Calculated properties

compound  space group  case  functional  remark  result
ZnIn14Sn  P4/mmm  -  r2SCAN  -  Drude plasma frequency 8.75 eV; vF,rms 13.2 ×10⁵ m/s; ρ0 × λ 8.90 ×10⁻¹⁶ Ω m²; ħω_p,min 8.13 eV; maximum plasma frequency 9.05 eV; ρ0λ along the best axis 8.35 ×10⁻¹⁶ Ω m²
AgBi2Cl8  P-1  -  r²SCAN+rVV10  -  hole mass along an axis tilted 2° from [1−10] 4.3 mₑ
Ba2H7Re  Cm  -  r2SCAN  -  lowest optical phonon frequency at Γ (imaginary shown as negative) 33.69 cm-1
2H-molybdenum(IV) sulfide  -  selenium–vacancy defect pair (SeS–VS)  r2SCAN  -  relative energy of the most stable configuration found at 4.44 Å separation (q = 0, closest pair set to zero) 0.00 eV; relative energy of the most stable configuration found at 4.77 Å separation (q = 0, closest pair set to zero) 0.01 eV
BaAlF5  P212121  -  GW (G0W0@r²SCAN)  -  computed Eg 12.50 eV
BaO3PtSr  C2/m  -  MACE-MPA-0 (machine-learned potential)  -  V/N 16.9 Å³/atom
CaP2Zn2  P-3m1  -  r²SCAN+SOC  The undoped crystal's own electrons and holes change the coefficient by 10 μV/K or more up to 10¹⁸ per cm³ at 900 K, and the second set's often at heavier doping and lower temperature too. Those values hang on the gap, and on giving electrons and holes the same relaxation time. r2SCAN usually makes a gap too narrow. HSE06 gives these bands a gap of 1.51 eV  Seebeck coefficient α at 600 K without doping -148 μV/K; Seebeck coefficient α at 900 K without doping -114 μV/K
MgAl2O4  Cmcm  +0.5% uniaxial strain along [001]  evGW0@r²SCAN  -  computed direct gap Eg,dir 8.598 eV
AgBaMgSn2  I-4m2  -  r2SCAN  -  absorption cross section per particle volume (C_abs/V) for a small sphere immersed in water, 400 to 700 nm 15 μm²/μm³; absorption cross section per particle volume (C_abs/V) for a small sphere immersed in water, 700 to 1350 nm 7.8 μm²/μm³
As2Rb2V  Ibam  -  r²SCAN+rVV10  -  maximum integrated spin magnetization within an atomic sphere 1.34 μB
EuP2Zn2  P-3m1  -  LDA  -  V/N 18.2 Å³/atom
MgSSeZn  R3m  -  r2SCAN  -  ΔE_hull 26 meV/atom; energy of cohesion 3.40 eV per atom; ρ 3.66 g cm⁻³
MoO6Sc3  R-3  -  r²SCAN+U  -  modulus of rigidity 74.6 GPa; Young modulus 197 GPa; Poisson's ratio ν 0.32; ρ 4.50 g cm⁻³; bulk modulus of elasticity 185 GPa; A^U 0.13
(1 1 4) HgMgP4Sn2 surface  I-4  -  r2SCAN  -  surface formation energy 0.76 J m-2
Br2CsHg  I-42m  -  HSE06  -  computed minimum vertical gap between the valence and conduction bands 1.27 eV; computed band gap including spin-orbit coupling 1.28 eV; computed minimum vertical band gap in the presence of SOC 1.28 eV
In2N4Sr5  Cmce  -  r2SCAN  -  C44 42.3 GPa; C55 42.0 GPa; C66 31.3 GPa
CTi3Zn  Cmcm  -  r2SCAN  -  Drude plasma frequency 3.04 eV; vF,rms 2.99 ×10⁵ m/s; ρ0 × λ 16.8 ×10⁻¹⁶ Ω m²; ħω_p,min 1.85 eV; maximum plasma frequency 4.46 eV; ρ0λ along the best axis 8.35 ×10⁻¹⁶ Ω m²
Sc3SeTe2  P-3m1  -1.5% [0001] uniaxial strain  r2SCAN  -  average transverse strain 0.557 %
Au2Bi3Cu4Sn3  P3m1  silver atom occupying a gold lattice site (AgAu) (next to 6 Bi and 2 Cu), 1/6 substitution  HSE12  -  density of states within about 0.4 eV of the Fermi energy 0.356 states/eV per atom
AgS2Tm  I4_1md  -  r²SCAN shifted to the HSE06 gap  -  static refractive index n(0) 2.55; electronic dielectric constant 6.53; refractive index at a wavelength of 589 nm 2.72; long-wavelength birefringence 0.093; birefringence at a wavelength of 589 nm 0.120; photon energy hν at the 1 per micron onset of direct absorption 3.29 eV
CdF6GaIn  P312  -  PBEsol  -  lowest optical phonon frequency at Γ (imaginary shown as negative) 53.70 cm-1; average high-frequency dielectric constant 2.824; static refractive index n(0) averaged over directions 1.680; refractive index difference ne − no 0.006
GaAlB2N4  R3m  -  PBEsol  -  orientationally averaged effective hole mass (harmonic average) 0.634 mₑ; G_VRH 136.4 GPa; VRH-averaged elastic modulus E 346.7 GPa; C11 417.2 GPa; C12 174.3 GPa
CaSn(SO4)3  R3c  -  r2SCAN  -  Sn 5s orbital occupancy per atom 0.6; centre of gravity of the occupied Sn 5s states with respect to the top of the valence band -9.10 eV; Sn 5p orbital occupancy per atom 1.0; centre of gravity of the occupied Sn 5p states with respect to the top of the valence band -6.82 eV; S 3p orbital occupancy per atom 1.2; centre of gravity of the occupied S 3p states with respect to the top of the valence band -6.06 eV
Fe3Ge4Ni  R3  -  r2SCAN  -  bulk modulus 118 GPa